DFT results

At the PBEsol+DMFT level, Cr3PtZr8 (space group #21) shows a γ of 51.13 mJ/(mol K²).
At the DFT (r2SCAN) level, Mg2Ga3Al2 (space group P-1) shows an energy above hull (E_hull) of 143 meV/atom, a cohesion energy of 2.70 eV per atom, a total DOS at the Fermi energy of 0.37 per eV per atom, a bare electronic specific heat coefficient γ of 6.09 mJ/(mol K²) and a crystallographic density Dx of 4.07 g/cm^3.
At the DFT (r2SCAN) level, Bi3Ti7 (space group #12) shows an energy above hull (E_hull) of 88 meV/atom, a cohesion energy of 4.10 eV per atom, a total DOS at the Fermi energy of 0.71 per eV per atom, a bare electronic specific heat coefficient γ of 16.7 mJ/(mol K²), a crystallographic density Dx of 8.21 g/cm^3 and a ΔHf (incl. SOC) of -0.102 eV per atom.
According to r2SCAN, harmonic, at constant volume, Cd3O5Si (space group #129) has a harmonic vibrational heat capacity at 298 K calculated with r2SCAN of 172.8 J/(mol K).
According to DFT (r2SCAN), Ba3O9Sn2Ti (space group #164) has a phonon entropy at 50 K of 21 J/(mol K), a phonon entropy at 100 K of 88 J/(mol K), a phonon entropy at 200 K of 228 J/(mol K), a phonon entropy at 298 K of 340 J/(mol K), a phonon entropy at 600 K of 574 J/(mol K) and a phonon entropy at 1000 K of 759 J/(mol K).
At the DFT (r2SCAN) level, Al3CuHfIr2Zr2 (space group #38) shows an energy above hull (E_hull) of 39 meV/atom, a cohesion energy of 6.01 eV per atom, a total DOS at the Fermi energy of 0.27 per eV per atom, a bare electronic specific heat coefficient γ of 5.67 mJ/(mol K²), a crystallographic density Dx of 9.69 g/cm^3 and a ΔHf (incl. SOC) of -0.822 eV per atom.
According to DFT (r2SCAN), LaS3Sc (space group #62) has a phonon entropy at 50 K of 14.5 J/(mol K), a phonon entropy at 100 K of 47.5 J/(mol K), a phonon entropy at 200 K of 108.5 J/(mol K), a phonon entropy at 298 K of 152.5 J/(mol K), a phonon entropy at 600 K of 235.5 J/(mol K) and a phonon entropy at 1000 K of 298.5 J/(mol K).
According to PBEsol+DMFT, Co7Cu (space group #225) has a γ of 190.56 mJ/(mol K²).
At the PET-OMAD-S (machine-learned potential) level, A15 Nb3Rh shows a minimum optical phonon frequency ω_min at the Γ point (imaginary modes negative) of 107.4 cm-1, a mean coefficient of linear thermal expansion at T = 300 K of 7.412 ppm/°C, a Grüneisen parameter at 300 K of 1.702, a constant-pressure heat capacity at 300 K of 97.04 J/(mol K) and an entropy at 298.15 K of 145.76 J/(mol K).
At the DFT (r2SCAN) level, CoGa2Sc8 (space group #12) shows an energy above hull (E_hull) of 77 meV/atom, a cohesion energy of 4.18 eV per atom, a total DOS at the Fermi energy of 0.80 per eV per atom, a bare electronic specific heat coefficient γ of 20.8 mJ/(mol K²) and a crystallographic density Dx of 4.05 g/cm^3.
According to r2SCAN+rVV10, Al0.4Hf0.3Si0.3O1.8 glass (remark: a learned potential made the glass) has a S_vib(300 K) of 1.91 k_B per atom and a zero-point energy of 87.8 meV/atom.
According to PBEsol+DMFT, HfInNTi (space group #164) has a γ of 4.764 mJ/(mol K²).